Compound; Functional; Work of separation W_sep [J m⁻²]; Shortest distance across the interface [angstrom]; Dipole-induced potential shift at the interface [eV]
tetragonal CuAlS2(101) on tetragonal Cs2HgO2(110); r2SCAN+rVV10; 0.716; 1.72; 1.78
hexagonal Sc2O2S(0001) on orthorhombic LaYO3(110); r2SCAN+rVV10; 0.95; 1.97; 2.18